DFT results

When Na2PdO3 [C2/m] (at 300 K) is calculated with r²SCAN, the median mean free path of heat-carrying phonons is 34 nm, the median group velocity of heat-carrying phonons is 3.4 km s⁻¹ and the median relaxation time of heat-carrying phonons is 9.4 ps.